Simulation summary

DFT (r2SCAN) gives trigonal HoCuSnCl6 (space group P3) a conventional cell volume (9 atoms) of 263.6 Å³.
r²SCAN+rVV10 gives trigonal TiNb2S6 (space group P3m1) a conventional cell volume (Z = 1) of 175.9 Å³.
PET-OMAD-S (machine-learned potential) predicts that tetragonal Zr6Ru2LiZn3 (space group I4mm) has a conventional cell volume of 421.0 Å³, a number of atoms in the cell of 24 and a volume per atom of 17.54 Å³.
optB88-vdW gives cubic AuSnSb (space group F-43m) a conventional cell volume (Z = 4) of 327.9 Å³ and a volume per atom of 27.32 Å³.
DFT (r2SCAN) gives CsTiTe2 (space group C2/m) a conventional cell volume (8 atoms) of 275.0 Å³.
DFT (PBEsol) gives yellow-phase CsPbI3 a conventional cell volume (20 atoms) of 875.0 Å³ and a volume per atom of 43.75 Å³.
DFT (PBEsol) gives tetragonal ordered Zr0.5Hf0.5O2 (space group P4/mmm) a conventional cell volume of 64.16 Å³ and a number of atoms in the cell of 6.
r²SCAN+rVV10 gives monoclinic Ag2In2TeSe3 (space group C2) a conventional cell volume of 464.3 Å³ and a number of formula units Z of 2.